Compound; Space group; Functional; Result
cesium stannate (Cs2SnO3); No. 63; r2SCAN+rVV10; "unit cell volume 501.1 Å³; number of formula units Z 4"
MgPt9In2; No. 123; DFT-r2SCAN; "cell volume 190.0 Å³; number of atoms in the cell 12"